DFT results

According to r2SCAN shifted to the HSE06 gap+SOC, Bi2AlRb2Cs [Ibam, no. 72] has a computed optical absorption onset relative to Eg of 0.02 eV, a threshold energy for direct absorption of 10 per micrometer of 1.36 eV, a direct absorption coefficient at 589 nm of 22 per μm and an ideal solar cell efficiency for a 0.5 μm thick absorber with direct absorption only of 9.0 %.
According to r2SCAN shifted to the HSE06 gap+SOC, BiAgRb2 [Cmcm, no. 63] has a n (E ∥ a, λ = 589 nm) of 2.87, a refractive index n along [010] at λ = 589 nm of 4.49 and a refractive index at 589 nm for light polarized along c of 3.85.
According to DFT (r2SCAN), NdNi2As2 [P4/nmm] has an energy below which phonons contribute half of the electrical resistivity at 77 K of 8.8 meV.
According to DFT (r2SCAN), USc2Li3Se6 [C2/m, no. 12] has a shortest Li–Se distance of 2.70 Å, a shortest Sc–Se distance of 2.74 Å and a shortest U–Se distance of 2.90 Å.